Calculated properties

Calculations on tetragonal Cu<sub>2</sub>CdSiSe<sub>4</sub> (space group I-42m) with r2SCAN yield a stiffness matrix element C<sub>11</sub> of 92.0 GPa, a stiffness matrix element C<sub>12</sub> of 59.1 GPa, a stiffness matrix element C<sub>13</sub> of 55.8 GPa, a stiffness matrix element C<sub>33</sub> of 83.1 GPa, a stiffness matrix element C<sub>44</sub> of 35.8 GPa and a stiffness matrix element C<sub>66</sub> of 37.2 GPa.

With r2SCAN, we obtain for monoclinic La<sub>8</sub>CoSn<sub>2</sub> (space group C2/m) a stiffness matrix element C<sub>44</sub> of 14.8 GPa, a stiffness matrix element C<sub>55</sub> of 16.1 GPa, a stiffness matrix element C<sub>66</sub> of 16.7 GPa, a stiffness matrix element C<sub>15</sub> of -8.3 GPa, a stiffness matrix element C<sub>25</sub> of 3.5 GPa and a stiffness matrix element C<sub>35</sub> of -7.3 GPa.

Calculations on monoclinic BaBi<sub>2</sub>Mo<sub>4</sub>O<sub>16</sub> (space group C2/c) with r2SCAN yield a stiffness matrix element C<sub>11</sub> of 89.5 GPa, a stiffness matrix element C<sub>12</sub> of 33.6 GPa, a stiffness matrix element C<sub>13</sub> of 23.2 GPa, a stiffness matrix element C<sub>22</sub> of 98.2 GPa, a stiffness matrix element C<sub>23</sub> of 27.3 GPa and a stiffness matrix element C<sub>33</sub> of 60.7 GPa.

Calculations on C8H15AlN4O8P2 (space group P-1) with r²SCAN+rVV10 yield a stiffness matrix element C<sub>44</sub> of 9.5 GPa, a stiffness matrix element C<sub>55</sub> of 10.6 GPa, a stiffness matrix element C<sub>66</sub> of 10.4 GPa, a stiffness matrix element C<sub>14</sub> of -1.5 GPa, a stiffness matrix element C<sub>15</sub> of 2.1 GPa and a stiffness matrix element C<sub>16</sub> of -3.7 GPa.

With r2SCAN, we obtain for NaAg(NO2)2 (space group Fdd2) a stiffness matrix element C<sub>44</sub> of 10.2 GPa, a stiffness matrix element C<sub>55</sub> of 4.2 GPa and a stiffness matrix element C<sub>66</sub> of 12.4 GPa.

With r2SCAN, we obtain for monoclinic W<sub>2</sub>Mo<sub>8</sub>Cr (space group C2/m) a stiffness matrix element C<sub>11</sub> of 464 GPa, a stiffness matrix element C<sub>12</sub> of 147 GPa, a stiffness matrix element C<sub>13</sub> of 158 GPa, a stiffness matrix element C<sub>22</sub> of 469 GPa, a stiffness matrix element C<sub>23</sub> of 149 GPa and a stiffness matrix element C<sub>33</sub> of 469 GPa.

Calculations on BaSr5Au4 (space group C2/m) with r2SCAN yield a stiffness matrix element C<sub>44</sub> of 8.5 GPa, a stiffness matrix element C<sub>55</sub> of 12.4 GPa, a stiffness matrix element C<sub>66</sub> of 20.0 GPa, a stiffness matrix element C<sub>15</sub> of 4.2 GPa, a stiffness matrix element C<sub>25</sub> of 5.4 GPa and a stiffness matrix element C<sub>35</sub> of -9.0 GPa.

With r²SCAN+U, we obtain for Bi2NiPtO6 (space group R3) a stiffness matrix element C<sub>11</sub> of 229 GPa, a stiffness matrix element C<sub>12</sub> of 145 GPa, a stiffness matrix element C<sub>13</sub> of 82.6 GPa, a stiffness matrix element C<sub>33</sub> of 137 GPa, a stiffness matrix element C<sub>44</sub> of 62.1 GPa and a stiffness matrix element C<sub>14</sub> of -4.1 GPa.

Calculations on MgAu4Zn5 (space group C2/m) with r2SCAN yield a stiffness matrix element C<sub>44</sub> of 21.2 GPa, a stiffness matrix element C<sub>55</sub> of 20.0 GPa, a stiffness matrix element C<sub>66</sub> of 38.7 GPa, a stiffness matrix element C<sub>15</sub> of 23.4 GPa, a stiffness matrix element C<sub>25</sub> of -1.0 GPa and a stiffness matrix element C<sub>35</sub> of -7.4 GPa.

Calculations on monoclinic CsB<sub>7</sub>O<sub>10</sub>(OH)<sub>2</sub> (space group C2/c) with r2SCAN yield a stiffness matrix element C<sub>44</sub> of 10.5 GPa, a stiffness matrix element C<sub>55</sub> of 12.1 GPa, a stiffness matrix element C<sub>66</sub> of 44.3 GPa, a stiffness matrix element C<sub>15</sub> of 2.3 GPa, a stiffness matrix element C<sub>25</sub> of -1.1 GPa and a stiffness matrix element C<sub>35</sub> of 4.8 GPa.

With r2SCAN, we obtain for monoclinic La<sub>2</sub>Rh<sub>2</sub>Ge (space group C2/c) a stiffness matrix element C<sub>11</sub> of 122 GPa, a stiffness matrix element C<sub>12</sub> of 84.2 GPa, a stiffness matrix element C<sub>13</sub> of 67.5 GPa, a stiffness matrix element C<sub>22</sub> of 124 GPa, a stiffness matrix element C<sub>23</sub> of 87.5 GPa and a stiffness matrix element C<sub>33</sub> of 129 GPa.

Calculations on monoclinic Y<sub>2</sub>S<sub>3</sub> (space group P2<sub>1</sub>/m) with r2SCAN yield a stiffness matrix element C<sub>44</sub> of 32.9 GPa, a stiffness matrix element C<sub>55</sub> of 37.4 GPa, a stiffness matrix element C<sub>66</sub> of 18.6 GPa, a stiffness matrix element C<sub>15</sub> of -0.4 GPa, a stiffness matrix element C<sub>25</sub> of -1.2 GPa and a stiffness matrix element C<sub>35</sub> of -7.3 GPa.

Calculations on orthorhombic SbSeBr (space group Pnma) with r²SCAN+rVV10 yield a stiffness matrix element C<sub>44</sub> of 12.7 GPa, a stiffness matrix element C<sub>55</sub> of 15.8 GPa and a stiffness matrix element C<sub>66</sub> of 5.9 GPa.

Calculations on orthorhombic Sr<sub>3</sub>Au<sub>9</sub>In<sub>2</sub> (space group Immm) with r2SCAN yield a stiffness matrix element C<sub>11</sub> of 108 GPa, a stiffness matrix element C<sub>12</sub> of 88.2 GPa, a stiffness matrix element C<sub>13</sub> of 54.1 GPa, a stiffness matrix element C<sub>22</sub> of 96.5 GPa, a stiffness matrix element C<sub>23</sub> of 62.1 GPa and a stiffness matrix element C<sub>33</sub> of 99.6 GPa.

Calculations on monoclinic GaIrSe<sub>3</sub> (space group P2<sub>1</sub>/m) with r²SCAN+rVV10 yield a stiffness matrix element C<sub>11</sub> of 107 GPa, a stiffness matrix element C<sub>12</sub> of 37.4 GPa, a stiffness matrix element C<sub>13</sub> of 19.2 GPa, a stiffness matrix element C<sub>22</sub> of 144 GPa, a stiffness matrix element C<sub>23</sub> of 15.5 GPa and a stiffness matrix element C<sub>33</sub> of 35.8 GPa.

Calculations on triclinic KHg (space group P-1) with r2SCAN yield a stiffness matrix element C<sub>44</sub> of 6.9 GPa, a stiffness matrix element C<sub>55</sub> of 4.7 GPa, a stiffness matrix element C<sub>66</sub> of 4.0 GPa, a stiffness matrix element C<sub>14</sub> of -1.3 GPa, a stiffness matrix element C<sub>15</sub> of 1.7 GPa and a stiffness matrix element C<sub>16</sub> of -0.2 GPa.